formula	symmetry	method	result
P4/nmm SrTiN2(001) on F-43m GaAs(100), fit 2	-	r²SCAN+rVV10 with HSE06 band edges	VBO (SrTiN₂ relative to GaAs) -1.20 eV; CBO (SrTiN₂ relative to GaAs) -0.585 eV
Sr₅Co₂N₄	P4/ncc, #130	r²SCAN	specific heat c_v at 298 K 0.392 J g⁻¹ K⁻¹
Ca₂AgBi	P4/mmm, #123	r²SCAN+rVV10	color coordinate L* 72; a* 0.00; CIELAB b* -1; chroma C* 1
CaPdTe	P6₃/mmc, #194	r²SCAN	palladium 4d occupation number per atom 9.6; centre of gravity of the occupied Pd 4d states with respect to the Fermi energy -3.48 eV; tellurium 5s occupation number per atom 1.8; centre of gravity of the occupied Te 5s states with respect to the Fermi energy -12.95 eV; tellurium 5p occupation number per atom 4.9; centre of gravity of the occupied Te 5p states with respect to the Fermi energy -4.51 eV